DFT results

Task: estimate the r²SCAN result for a (111) slab of tetragonal CuPt2Zr (P4/mmm) (slab: large).
Answer: meta-GGA (r2SCAN) adsorption energy for *H -0.38 eV, r2SCAN Ead(CO) -1.145 eV and r2SCAN adsorption energy of H relative to that of CO 0.77 eV